Ga6AlAsSb6 (#160), -1% biaxial strain in the (0001) plane; r²SCAN; ε⊥ (normal to the (0001) plane) 0.467 %
AgSn2Sb (#166), -1.5% biaxial strain in the (0001) plane; r²SCAN; ε⊥ (normal to the (0001) plane) 2.314 %
ordered In0.5Al0.5Sb (#160), +2% biaxial strain in the (0001) plane; r²SCAN; ε⊥ (normal to the (0001) plane) -1.049 %
3R-tantalum disulphide, -1% biaxial strain in the (0001) plane; r2SCAN+D3(BJ); ε⊥ (normal to the (0001) plane) 0.219 %